Computed values

| formula | symmetry | functional | remark | result |
|---|---|---|---|---|
| RbTi$_{3}$NbO$_{9}$ | Pmn2$_{1}$, #31 | HSE06 | - | calculated least direct gap 4.38 eV; calculated band gap with spin-orbit coupling 4.09 eV |
| orthorhombic AlCo2ScY | Imm2, No. 44 | r2SCAN | - | energy of formation -0.30 eV per atom |
| Sc3Rh2In4 | P-6 | r2SCAN | - | colour CIELAB (L*) 77; colour CIELAB (a*) 0.00; colour CIELAB (b*) 2; colour CIELAB (C*) 2 |
| BaMn$_{2}$AsP | I4mm, #107 | r2SCAN | without LO-TO splitting | top optical phonon 290 cm⁻¹ |